According to WC, YTi<sub>2</sub>InC in P4/mmm has a DOS within ~0.2 eV of E<sub>F</sub> of 0.858 states/eV per atom.
According to DFT-r2SCAN, HfTiSb in P4/nmm has a DOS within ~0.2 eV of E<sub>F</sub> of 0.581 states/eV per atom, a directionally averaged bare plasma frequency of 3.679 eV, a ħω_p,ab of 4.146 eV, an intraband plasma energy for polarisation parallel to the c axis of 2.495 eV, a ρ × λ (directional average) of 16.01 10⁻¹⁶ Ω m² and a basal-plane ρλ of 12.85 10⁻¹⁶ Ω m².
At the DFT-PBEsol level, FeCoZn in P6<sub>3</sub>/mmc (in the FeCoSi lattice) shows a DOS within ~0.2 eV of E<sub>F</sub> of 0.775 states/eV per atom, a near-E<sub>F</sub> spin polarization of -47.18 % and a largest local spin magnetic moment μ<sub>spin</sub> of 2.361 μB.
At the DFT-PBEsol level, HfZrV<sub>2</sub>N<sub>4</sub> in R3m shows a DOS within ~0.2 eV of E<sub>F</sub> of 0.616 states/eV per atom.
At the LDA (VWN) level, In<sub>3</sub>AlP<sub>4</sub> in R-3m (remark: doubtful) shows a DOS within ~0.2 eV of E<sub>F</sub> of 0.492 states/eV per atom.
According to r2SCAN+SOC, the SnTe<sub>3</sub> (100) surface in P4/nmm (6.6 Å slab) has a DOS within ~0.2 eV of E<sub>F</sub> of 0.335 states/eV per atom.
At the r2SCAN-L level, TiAgAl<sub>3</sub> in P3m1 (in the TiCuAl<sub>3</sub> lattice) shows a DOS within ~0.2 eV of E<sub>F</sub> of 0.571 states/eV per atom.
According to DFT-PBEsol, Nb<sub>2</sub>VN<sub>3</sub> in R32 (+0.8% strain applied along the [1-100] axis) has a DOS within ~0.2 eV of E<sub>F</sub> of 0.149 states/eV per atom, an E(ε) − E(0) of 0.897 meV atom⁻¹ and a uniaxial stress (tension positive) of 3.816 GPa.
At the DFT-PBEsol level, the Ta<sub>11</sub>W (010) surface in Cmmm (20.8 Å slab) shows a DOS within ~0.2 eV of E<sub>F</sub> of 1.190 states/eV per atom.
At the DFT-PBEsol level, Ti<sub>4</sub>N<sub>3</sub>O in Cmmm (in the Ti<sub>4</sub>C<sub>3</sub>O lattice) shows a DOS within ~0.2 eV of E<sub>F</sub> of 0.408 states/eV per atom.
At the DFT-r2SCAN level, the PtCu<sub>6</sub> (101) surface in I4/mmm (8.0 Å slab) shows a DOS within ~0.2 eV of E<sub>F</sub> of 0.374 states/eV per atom.
At the r2SCAN+rVV10+SOC level, Ta3Tl in P4/mmm (at 4.5 GPa) shows a DOS within ~0.2 eV of E<sub>F</sub> of 0.489 states/eV per atom and an average v<sub>F</sub> of 3.760 10⁵ m/s.